DFT results

We ran HSE on a silicon antisite on the sulfur site (SiS) in Ag2BeSiS4 (I-4, no. 82) and found that its (2-/1-) double acceptor level above the valence band is 2.97 eV and its (2-/1-) double acceptor level below the conduction band is 0.41 eV. We ran HSE on a chlorine antisite on the oxygen site (ClO) in BaSbO2Cl (Cmcm, no. 63) (remark: further charges may be stable) and found that its (1-/1+) transition level above the valence band is 3.07 eV and its (1-/1+) transition level below the conduction band is 0.91 eV. When interstitial O in ε-Bi2O3 (Pccn) is calculated with r2SCAN with HSE06 band edges (remark: further charges may be stable), the (0/2+) transition level above the valence band is 0.60 eV and the (0/2+) transition level below the conduction band is 2.68 eV. When an interstitial hydrogen atom (H_i) in RbPt2S3 (R-3m, no. 166) is calculated with DD-RSH-CAM, the (0/1+) donor level above the valence band is 0.80 eV, the (0/1+) donor level below the conduction band is 1.79 eV, the (1-/0) acceptor level above the valence band is 1.95 eV and the (1-/0) acceptor level below the conduction band is 0.64 eV. When N on Se's site in AlSiSe3 (P-31m) is calculated with HSE (remark: further charges may be stable), the (1-/1+) transition level above the valence band is 0.78 eV and the (1-/1+) transition level below the conduction band is 1.73 eV. We ran r²SCAN on an interstitial hydrogen atom complexed with a nitrogen atom occupying an oxygen lattice site (H_i–N_O) in A-type La2O3 (remark: the host may rearrange around N_O–H_i(+6); N_O–H_i(+6) may not be converged; N_O–H_i(+5) may not be converged) and found that its (5+/6+) transition level above the valence band is 0.26 eV. We ran r2SCAN with HSE06 band edges on an antimony atom occupying a tin lattice site (SbSn) in ordered inverse spinel Zn2SnO4 (P4_122, no. 91) (remark: further charges may be stable) and found that its (0/1+) donor level above the valence band is 3.23 eV and its (0/1+) donor level below the conduction band is 0.03 eV. When Li on Cd's site in Cd4BeS5 (I-4) is calculated with r2SCAN with HSE06 band edges (remark: further charges may be stable), the (1-/1+) transition level above the valence band is 0.37 eV and the (1-/1+) transition level below the conduction band is 2.22 eV. We ran HSE on Si on Mg's site in Mg2SiO4 (Fd-3m) and found that its (0/2+) transition level above the valence band is 5.02 eV, its (0/2+) transition level below the conduction band is 1.96 eV, its (1-/0) acceptor level above the valence band is 6.69 eV and its (1-/0) acceptor level below the conduction band is 0.29 eV. When Si vacancy in Ac3Si2S8I (C2/c) is calculated with r2SCAN+rVV10 with HSE06 band edges (remark: further charges may be stable), the (4-/2-) transition level above the valence band is 2.57 eV and the (4-/2-) transition level below the conduction band is 1.43 eV. We ran r2SCAN with HSE06 band edges on Sb on Ge's site in Ca3Ge4 (P63/m) (site 12i at 0.09 0.35 0.1) and found that its (0/1+) donor level above the valence band is 0.69 eV and its (0/1+) donor level below the conduction band is 0.01 eV. When a selenium atom occupying an oxygen site (SeO) in melt-quenched amorphous Si33.33O66.67 (at.%) (arithmetic mean over sites) is calculated with HSE (remark: this method failed its lab check; a learned potential made the glass; HSE06 spreads holes too much in silica), the (1+/2+) double donor level above the valence band is 0.49 eV, the (1+/2+) double donor level below the conduction band is 7.01 eV, the (0/1+) donor level above the valence band is 1.93 eV and the (0/1+) donor level below the conduction band is 5.56 eV.